{"formula": "Sc2PSb", "sg": "C2/m", "xc": "rev-vdW-DF2", "conventional cell volume [Å³]": 173.8, "number of formula units Z": 2, "volume per atom [Å³]": 21.73}
{"formula": "Ta2InS4", "sg": "R-3m, rhombohedral", "xc": "r2SCAN+rVV10", "conventional cell volume (hexagonal axes, Z = 3) [Å³]": 423.8}
{"formula": "Au8Zr", "sg": "I4/mmm, tetragonal", "xc": "r2SCAN meta-GGA", "conventional cell volume [Å³]": 324.9, "number of formula units Z": 2}
{"formula": "PaGeO4Br", "sg": "C2/m, monoclinic", "xc": "r2SCAN meta-GGA", "conventional cell volume [Å³]": 463.4, "number of formula units Z": 4}
{"formula": "IrRuSrO6", "sg": "P312, trigonal", "xc": "r2SCAN meta-GGA", "remark": "doubtful", "conventional cell volume (9 atoms) [Å³]": 124.8, "volume per atom [Å³]": 13.86}
{"formula": "arsenopyrite-type FeSbS", "xc": "rev-vdW-DF2", "conventional cell volume (Z = 4) [Å³]": 198.1, "volume per atom [Å³]": 16.51}
{"formula": "Mg2PdNi", "sg": "P4/mmm", "xc": "r2SCAN meta-GGA", "conventional cell volume [Å³]": 58.98, "number of atoms in the cell": 4, "volume per atom [Å³]": 14.74}
{"formula": "Sc8RhPt2", "sg": "C2/m", "xc": "r2SCAN meta-GGA", "conventional cell volume (Z = 2) [Å³]": 452.1}
{"formula": "Fe2CaP2", "sg": "I4/mmm, tetragonal", "xc": "GGA-PBE", "conventional cell volume [Å³]": 145.5, "number of formula units Z": 2}
{"formula": "LaRuRhB2", "sg": "F222", "xc": "r2SCAN meta-GGA", "conventional cell volume [Å³]": 605.2, "number of atoms in the cell": 40}
{"formula": "InAl3Te4", "sg": "Pm-3m, cubic", "xc": "r2SCAN meta-GGA", "conventional cell volume [Å³]": 210.8, "number of atoms in the cell": 8, "volume per atom [Å³]": 26.35}
{"formula": "GaBAl4N6", "sg": "Cm", "xc": "MACE-MPA-0 (machine-learned potential)", "conventional cell volume (24 atoms) [Å³]": 240.2}
{"formula": "SnSiGeO6", "sg": "P2", "xc": "MACE-MPA-0 (machine-learned potential)", "conventional cell volume [Å³]": 158.4, "number of formula units Z": 1, "volume per atom [Å³]": 17.61}
{"formula": "PtBaSi", "sg": "P2_13, cubic", "xc": "GGA-PBEsol", "conventional cell volume (Z = 4) [Å³]": 289.8, "volume per atom [Å³]": 24.15}
{"formula": "Si2CGe", "sg": "Pmm2, orthorhombic", "xc": "GGA-PBEsol", "conventional cell volume [Å³]": 61.61, "number of formula units Z": 1}
{"formula": "GaIn3P2Sb2", "sg": "C2, monoclinic", "xc": "GGA-PBEsol", "conventional cell volume [Å³]": 449.0, "number of formula units Z": 2}
{"formula": "ZrPbO3", "sg": "Amm2, orthorhombic", "xc": "SevenNet-l3i5 (machine-learned potential)", "conventional cell volume [Å³]": 152.4, "number of atoms in the cell": 10, "volume per atom [Å³]": 15.24}
{"formula": "GaAlCu2O4", "sg": "P-3m1, trigonal", "xc": "SevenNet-l3i5+D3(BJ) (machine-learned potential)", "conventional cell volume [Å³]": 84.04, "number of atoms in the cell": 8}
{"formula": "Hg9Sc2Ge4F24", "sg": "P-1", "xc": "r2SCAN+D4", "conventional cell volume [Å³]": 606.1, "number of atoms in the cell": 39}
{"formula": "WSiSe", "sg": "P4/nmm", "xc": "DFT-LDA", "conventional cell volume (Z = 2) [Å³]": 100.4, "volume per atom [Å³]": 16.73}
{"formula": "SnGeO3", "sg": "Cmcm", "xc": "r2SCAN meta-GGA", "conventional cell volume [Å³]": 259.0, "number of formula units Z": 4, "volume per atom [Å³]": 12.95}
{"formula": "CuMgSSe", "sg": "P3m1, trigonal", "xc": "MACE-MPA-0 (machine-learned potential)", "conventional cell volume (Z = 1) [Å³]": 89.63, "volume per atom [Å³]": 22.41}
{"formula": "InCuTlLiS4", "sg": "I-4, tetragonal", "xc": "r2SCAN meta-GGA", "conventional cell volume [Å³]": 359.4, "number of atoms in the cell": 16, "volume per atom [Å³]": 22.46}
{"formula": "AgAl", "sg": "I41/amd", "xc": "GGA-PBE", "conventional cell volume (Z = 4) [Å³]": 136.9}